orthorhombic LaScS3 (space group Pnma) by r²SCAN -> formation energy from the elements -2.4 eV per atom
triclinic CaMnSiO4F (space group P-1) by r²SCAN -> formation energy from the elements -3.0 eV per atom